Crystal & Space group & Method & Result \\
\hline
TaWNi$_6$ & Pmm2, No. 25 & r²SCAN & electron occupation of the 5d subshell per tantalum atom 4.1; Ta 5d-band center vs. E$_F$ (occupied states) -3.44 eV; electron occupation of the 5d subshell per tungsten atom 5.1; W 5d-band center vs. E$_F$ (occupied states) -3.52 eV; electron occupation of the 3d subshell per nickel atom 8.8; Ni 3d-band center vs. E$_F$ (occupied states) -2.35 eV \\
Ni$_3$Pt$_2$Cu$_3$ & Pmmm, No. 47 & r²SCAN & electron occupation of the 3d subshell per nickel atom 8.8; Ni 3d-band center vs. E$_F$ (occupied states) -1.81 eV; electron occupation of the 5d subshell per platinum atom 9.2; Pt 5d-band center vs. E$_F$ (occupied states) -3.56 eV; electron occupation of the 3d subshell per copper atom 9.7; Cu 3d-band center vs. E$_F$ (occupied states) -2.76 eV \\
Ti$_6$InSi & P$\bar{6}$m2, No. 187 & r²SCAN & electron occupation of the 3d subshell per titanium atom 2.9; Ti 3d-band center vs. E$_F$ (occupied states) -1.37 eV; electron occupation of the 5s subshell per indium atom 1.2; In 5s-band center vs. E$_F$ (occupied states) -6.69 eV; electron occupation of the 5p subshell per indium atom 2.8; In 5p-band center vs. E$_F$ (occupied states) -2.70 eV \\
SrFePdAl$_5$ & Imm2, No. 44 & r²SCAN & electron occupation of the 3d subshell per iron atom 6.9; Fe 3d-band center vs. E$_F$ (occupied states) -2.40 eV; electron occupation of the 4d subshell per palladium atom 9.4; Pd 4d-band center vs. E$_F$ (occupied states) -4.30 eV; electron occupation of the 3p subshell per aluminum atom 2.3; Al 3p-band center vs. E$_F$ (occupied states) -3.19 eV \\
Zr$_5$P$_2$Te$_4$ & R$\bar{3}$m, No. 166 & r2SCAN+rVV10 & electron occupation of the 4d subshell per zirconium atom 3.2; Zr 4d-band center vs. E$_F$ (occupied states) -2.84 eV; electron occupation of the 3p subshell per phosphorus atom 3.7; P 3p-band center vs. E$_F$ (occupied states) -4.16 eV; electron occupation of the 5s subshell per tellurium atom 1.7; Te 5s-band center vs. E$_F$ (occupied states) -11.68 eV \\
KLi$_6$BiO$_6$ & R$\bar{3}$m, No. 166 & r²SCAN & electron occupation of the 2p subshell per oxygen atom 5.3; barycentre of the filled part of the O 2p band referenced to the valence band edge E$_v$ -1.40 eV \\
SrPtSn & Pnma, No. 62 & r²SCAN & electron occupation of the 5d subshell per platinum atom 9.2; Pt 5d-band center vs. E$_F$ (occupied states) -3.12 eV; electron occupation of the 5s subshell per tin atom 1.6; Sn 5s-band center vs. E$_F$ (occupied states) -7.52 eV; electron occupation of the 5p subshell per tin atom 3.1; Sn 5p-band center vs. E$_F$ (occupied states) -2.73 eV \\
Y$_3$C & Immm, No. 71 & r2SCAN+rVV10 & electron occupation of the 4d subshell per yttrium atom 1.9; Y 4d-band center vs. E$_F$ (occupied states) -1.29 eV; electron occupation of the 2p subshell per carbon atom 3.4; C 2p-band center vs. E$_F$ (occupied states) -1.98 eV \\